We ran r2SCAN on hexagonal LuH3 and found that its mean Bader charge (Lu) is 1.91 e and its mean Bader charge (H) is -0.64 e. We ran r2SCAN on GaAlBP3 (space group P3m1, trigonal) (biaxial ε_∥ = +0.75%, (0001) plane) and found that its lattice constant a is 3.674 Å, its lattice constant c is 9.069 Å, its density is 3.140 g/cm³, its mean distance to the nearest neighbour is 2.176 Å, its shortest distance from P to its first shell of neighbours is 1.973 Å and its longest distance from P to its first shell of neighbours is 2.346 Å. We ran r2SCAN on CsSr2BiO5 (space group Immm) and found that its computed band gap is 1.78 eV. When the (010) surface of Sr2FeTaO6 (space group P21/c, monoclinic) (11.2 Å slab) is calculated with r2SCAN+rVV10 (remark: not the ground state; doubtful: it includes the strain energy of another functional's geometry), the surface energy is 1.52 J/m2. When Ca2Pd4Ge3Bi (space group P-4m2) is calculated with r2SCAN, the plasma frequency is 4.88 eV, the rms Fermi velocity is 6.70 ×10⁵ m/s, the resistivity times mean free path is 14.3 ×10⁻¹⁶ Ω m², the lowest plasma frequency is 1.99 eV, the highest plasma frequency is 5.81 eV and the resistivity times mean free path along best axis is 10.1 ×10⁻¹⁶ Ω m². When electron carriers in α-KHF2 (space group I4/mcm, tetragonal) is calculated with r2SCAN with spin–orbit coupling, the Seebeck coefficient at 300 K (doping 1e+18 per cm³) is -422 μV/K, the Seebeck coefficient at 300 K (doping 1e+19 per cm³) is -230 μV/K and the Seebeck coefficient at 300 K (doping 1e+20 per cm³) is -77 μV/K. When SnP3O9 (space group P312, trigonal) is calculated with r2SCAN, the electron mass (in the ab plane) is 1.3 m_e and the electron mass (along c) is 2.4 m_e. When BaRh6As4 (space group P-6m2, hexagonal) is calculated with r2SCAN, the states at the Fermi level per eV per atom of its element (Ba 5d) is 0.23, the states at the Fermi level per eV per atom of its element (Rh 4d) is 0.61, the states at the Fermi level per eV per atom of its element (As 4s) is 0.028 and the states at the Fermi level per eV per atom of its element (As 4p) is 0.28. When TiRuCoGa (space group F-43m, cubic) (at 2 GPa) is calculated with HSE06 (remark: doubtful), the computed smallest direct gap is 0.459 eV. When Co2Sn3Te3 (space group R-3, rhombohedral) is calculated with DD-r2SCANH with spin-orbit coupling, the computed band gap is 0.90 eV. When positive charge carriers (holes) in Ba2Ca2BiPO (space group I4mm, tetragonal) is calculated with HSE06 with spin–orbit coupling, the highest power factor over relaxation time (300 K) is 4.8 ×10¹⁰ W/(m K² s), the highest power factor over relaxation time (600 K) is 10 ×10¹⁰ W/(m K² s) and the highest power factor over relaxation time (900 K) is 14 ×10¹⁰ W/(m K² s). When CoPd2PtTe6 (space group R-3, rhombohedral) is calculated with MACE-MPA-0 (machine-learned potential), the volume is 23.7 Å³/atom. When CdZnSe2 (space group R3m, rhombohedral) (biaxial ε_∥ = +1%, (0001) plane) is calculated with r2SCAN, the volume is 26.0 Å³/atom. We ran PBEsol on Ca2BiSbO6 (space group C2/m) and found that its volume is 13.9 Å³/atom. We ran r2SCAN on BaRh2Cu (space group R3m, rhombohedral) and found that its magnetic moment is 0.00 μB/atom. When Sc4Ir2Al (space group R-3m, rhombohedral) is calculated with r2SCAN, the colour CIELAB (L*) is 71, the colour CIELAB (a*) is -1, the colour CIELAB (b*) is 4 and the colour CIELAB (C*) is 4. We ran HSE06 with r2SCAN's spin-orbit shift on a vertical WS2/MoSSe heterostructure of monolayers and found that its computed lower sheet's gap is 1.94 eV and its computed upper sheet's gap is 2.04 eV. When Ca2ScZrSb4 (space group P2/m, monoclinic) is calculated with r2SCAN+rVV10, the nearest neighbours (Zr–Sb) is 2.93 Å, the nearest neighbours (Sc–Sb) is 2.94 Å and the nearest neighbours (Ca–Sb) is 3.15 Å. We ran r2SCAN on Ga2TaSbO8 (space group Cmmm) and found that its electron Frohlich coupling is 2.40, its electron polaron binding is 167 meV, its electron polaron mass is 1.1 m_e, its hole Frohlich coupling is 3.46, its hole polaron binding is 249 meV and its hole polaron mass is 3.5 m_e. We ran r2SCAN with HSE06 band edges on a V_Sm center in RbSmO2 (space group R-3m, rhombohedral) and found that its emission width at 300 K (electron capture at charge -2) is 0.58 eV. We ran r2SCAN+rVV10 on Na4BaSb2 (space group R-3m) and found that its electron effective mass is 0.38 m_e. When CaCuCrSe3 (space group P21/m, monoclinic) is calculated with r2SCAN, the volume is 20.5 Å³/atom. We ran SevenNet-0 (machine-learned potential) on Ta3Co5 (space group Cmmm, orthorhombic) (remark: doubtful: it relaxed to a cell whose proportions differ from the given one's by over 8%) and found that its elastic Debye temperature is 254.9 K. When MgZn (space group Cmcm, orthorhombic) is calculated with r2SCAN, the shear modulus is 34.4 GPa, the Young's modulus is 86.1 GPa, the Poisson ratio is 0.25, the density is 4.20 g/cm³, the hydrostatic bulk modulus is 55.6 GPa and the universal anisotropy index is 0.97. When Ti4InGaN2 (space group P-6m2, hexagonal) is calculated with r2SCAN, the bulk modulus is 163 GPa. When C16H13Br4N (space group P-1, triclinic) is calculated with r2SCAN+rVV10, the electrons per atom (filled shells, C 2p) is 2.8, the band centre from the valence band top (filled shells, C 2p) is -5.29 eV, the electrons per atom (filled shells, H 1s) is 0.7, the band centre from the valence band top (filled shells, H 1s) is -5.67 eV, the electrons per atom (filled shells, N 2p) is 3.2 and the band centre from the valence band top (filled shells, N 2p) is -5.93 eV. When Ti3Sn5S12 (space group Pm, monoclinic) is calculated with HSE06, the computed band gap is 0.93 eV. When Pt2ZrS3Se3 (space group P3m1, trigonal) (at 2 GPa) is calculated with LDA, the density of states within about 0.2 eV of the Fermi level is 0.130 states/eV per atom. We ran HSE06 with spin–orbit coupling on the Ge/AlP0.25As0.75 interface, coherently strained to (110)-oriented Ge and found that its hole barrier from the first layer into the second is 1.342 eV, its computed first layer's gap is 0.716 eV and its computed second layer's gap is 1.983 eV. When Mn2NbV3O12 (space group Pm) is calculated with r2SCAN+U, the electron mass (along b) is 2.6 m_e, the electron mass (at 15° from the normal to the ab plane) is 4.8 m_e and the electron mass (at 15° from a) is 28 m_e. When La4AgCu6S10 (space group P-1, triclinic) is calculated with r2SCAN, the elastic constant (C45) is -5.4 GPa, the elastic constant (C46) is -4.9 GPa and the elastic constant (C56) is 2.4 GPa. We ran r2SCAN on CaGa4 (space group I4/mmm, tetragonal) and found that its root-mean-square Fermi velocity is 10.48 10⁵ m/s, its plasma frequency along a is 5.75 eV, its plasma frequency along b is 5.75 eV and its plasma frequency along c is 2.94 eV.